First-principles data

Hg4ZnAs2Br4 (space group I-4) was studied in r²SCAN+rVV10, where its volume equals 33 Å³ per atom.
orthorhombic V4WRu (space group #65) was studied in r²SCAN, where its volume equals 14 Å³ per atom.
Within r²SCAN, tetragonal UW4C4 (space group #83) is found to have a volume of 12 Å³ per atom.
monoclinic SrCa5O6 (space group #12) (under biaxial strain of -1.5% in the (001) plane) was studied in r²SCAN, where its volume equals 14 Å³ per atom.
Within r²SCAN, rhombohedral In6ReO12 (space group #148) is found to have a volume of 12 Å³ per atom.
tetragonal MgFePt6 (space group #123) was studied in r²SCAN, where its volume equals 15 Å³ per atom.
Within r²SCAN+D3(BJ), TaMo3Se6Te2 (space group Cm) is found to have a volume of 22 Å³ per atom.
monoclinic LiV6OF23 (space group #8) was studied in r²SCAN+U+rVV10, where its volume equals 11 Å³ per atom.
rhombohedral Rb2K2CdP2 (space group #166) was studied in GGA-PBEsol, where its volume equals 37 Å³ per atom.
WPtAgAl (space group F-43m) was studied in BLYP, where its volume equals 17 Å³ per atom.
tetragonal Ba3Li2Zn (space group #123) was studied in PET-OMAD-S (machine-learned potential), where its volume equals 37 Å³ per atom.
Within rVV10, triclinic C46H26Br6N8O12 (space group #2) is found to have a volume of 11 Å³ per atom.
Within r²SCAN+rVV10, monoclinic ZrTa2O7 (space group #14) is found to have a volume of 12 Å³ per atom.
Within LDA, HfTi2N2 (space group Immm) (at 10 GPa) is found to have a volume of 11 Å³ per atom.
tetragonal LaMnPtGe2 (space group #119) (under biaxial strain of -1% in the (001) plane) was studied in r²SCAN, where its volume equals 19 Å³ per atom.
rhombohedral Ac2IrHg (space group #166) was studied in r²SCAN, where its volume equals 33 Å³ per atom.
monoclinic PbMg(SO4)2 (space group #12) was studied in r²SCAN, where its volume equals 13 Å³ per atom.
BiScV2O8 (space group P-3m1) was studied in r²SCAN, where its volume equals 15 Å³ per atom.
Within SevenNet-0 (machine-learned potential), monoclinic MgHg2BeZn2S6 (space group #8) is found to have a volume of 22 Å³ per atom.
Within r²SCAN, cubic Ca3AuO (space group #221) is found to have a volume of 21 Å³ per atom.
trigonal AgLi2LaP2 (space group #164) (ε_[0001] = -1.5%, uniaxial) was studied in r²SCAN, where its volume equals 18 Å³ per atom.
Within r²SCAN, cubic perovskite SrFeO3 (space group Pm-3m) is found to have a volume of 11 Å³ per atom.
Within r²SCAN+U, rhombohedral Cu11Mn13O32 (space group #155) is found to have a volume of 10 Å³ per atom.
monoclinic Cs2Ag2ZrSe2S2 (space group #5) was studied in r²SCAN+rVV10, where its volume equals 30 Å³ per atom.